Formula, Symmetry, Theory, Result
HfZr2S6, C2/m, r2SCAN+rVV10, mean Bader basin volume (Hf) 12.1 Å³; mean Bader basin volume (Zr) 12.2 Å³; mean Bader basin volume (S) 27.9 Å³
NaZnSbS3, No. 11, r2SCAN+rVV10, mean Bader basin volume (Na) 10.1 Å³; mean Bader basin volume (Zn) 13.5 Å³; mean Bader basin volume (Sb) 23.3 Å³; mean Bader basin volume (S) 32.3 Å³
Cu4ZnAl3, Pmma, r2SCAN, mean Bader basin volume (Cu) 15.8 Å³; mean Bader basin volume (Zn) 13.2 Å³; mean Bader basin volume (Al) 8.7 Å³
TaNbRhPt, Pmmm, r2SCAN, mean Bader basin volume (Ta) 13.7 Å³; mean Bader basin volume (Nb) 13.2 Å³; mean Bader basin volume (Rh) 16.9 Å³; mean Bader basin volume (Pt) 19.6 Å³
K6SbO5Br, No. 216, r2SCAN+rVV10, mean Bader basin volume (K) 22.8 Å³; mean Bader basin volume (Sb) 14.0 Å³; mean Bader basin volume (O) 21.2 Å³; mean Bader basin volume (Br) 56.9 Å³
Ta4AlC2, No. 63, r2SCAN, mean Bader basin volume (Ta) 14.9 Å³; mean Bader basin volume (Al) 13.6 Å³; mean Bader basin volume (C) 11.6 Å³
BiPuO4, I41/amd, r2SCAN+U, mean Bader basin volume (Bi) 15.4 Å³; mean Bader basin volume (Pu) 14.9 Å³; mean Bader basin volume (O) 12.4 Å³
Sr3PtCu, P21/m, r2SCAN, mean Bader basin volume (Sr) 26.8 Å³; mean Bader basin volume (Pt) 44.2 Å³; mean Bader basin volume (Cu) 39.4 Å³
TiFe22B6, No. 225, r2SCAN, mean Bader basin volume (Ti) 9.2 Å³; mean Bader basin volume (Fe) 11.0 Å³; mean Bader basin volume (B) 8.9 Å³
SrSnSe2, No. 14, r2SCAN+rVV10, mean Bader basin volume (Sr) 19.7 Å³; mean Bader basin volume (Sn) 26.7 Å³; mean Bader basin volume (Se) 35.5 Å³
Sc6Fe2Ir, No. 71, r2SCAN, mean Bader basin volume (Sc) 14.2 Å³; mean Bader basin volume (Fe) 25.3 Å³; mean Bader basin volume (Ir) 38.2 Å³
Cu6GaAl, No. 25, r2SCAN, mean Bader basin volume (Cu) 12.8 Å³; mean Bader basin volume (Ga) 12.7 Å³; mean Bader basin volume (Al) 7.3 Å³
Y2Ir3Al9, Cmcm, r2SCAN, mean Bader basin volume (Y) 15.3 Å³; mean Bader basin volume (Ir) 38.7 Å³; mean Bader basin volume (Al) 9.5 Å³
TiNbMoAl, No. 216, r2SCAN, mean Bader basin volume (Ti) 10.9 Å³; mean Bader basin volume (Nb) 17.6 Å³; mean Bader basin volume (Mo) 21.5 Å³; mean Bader basin volume (Al) 15.5 Å³
K6AlBi3, No. 11, r2SCAN+rVV10, mean Bader basin volume (K) 25.4 Å³; mean Bader basin volume (Al) 19.4 Å³; mean Bader basin volume (Bi) 69.2 Å³
CoPd3Cu2, P4/mmm, r2SCAN, mean Bader basin volume (Co) 10.8 Å³; mean Bader basin volume (Pd) 15.5 Å³; mean Bader basin volume (Cu) 11.1 Å³
Zr3Al, No. 223, r2SCAN, mean Bader basin volume (Zr) 19.9 Å³; mean Bader basin volume (Al) 25.4 Å³
Sc4Ni3C5, No. 12, r2SCAN, mean Bader basin volume (Sc) 10.7 Å³; mean Bader basin volume (Ni) 15.6 Å³; mean Bader basin volume (C) 12.2 Å³
Fe2CrI8, No. 8, r2SCAN+U+rVV10, mean Bader basin volume (Fe) 14.8 Å³; mean Bader basin volume (Cr) 11.9 Å³; mean Bader basin volume (I) 45.7 Å³
YbMgNi4, F-43m, r2SCAN, mean Bader basin volume (Yb) 14.5 Å³; mean Bader basin volume (Mg) 5.9 Å³; mean Bader basin volume (Ni) 15.5 Å³
Li2IrPdN, No. 123, r2SCAN, mean Bader basin volume (Li) 3.0 Å³; mean Bader basin volume (Ir) 19.4 Å³; mean Bader basin volume (Pd) 22.8 Å³; mean Bader basin volume (N) 11.9 Å³
SmAuAs2, Pnma, r2SCAN, mean Bader basin volume (Sm) 18.1 Å³; mean Bader basin volume (Au) 20.0 Å³; mean Bader basin volume (As) 23.7 Å³
SrCl6F2, P-1, r2SCAN+rVV10, mean Bader basin volume (Sr) 18.3 Å³; mean Bader basin volume (Cl) 28.1 Å³; mean Bader basin volume (F) 15.0 Å³
CsK(ClO4)2, No. 166, r2SCAN, mean Bader basin volume (Cs) 36.1 Å³; mean Bader basin volume (K) 19.3 Å³; mean Bader basin volume (Cl) 5.4 Å³; mean Bader basin volume (O) 17.1 Å³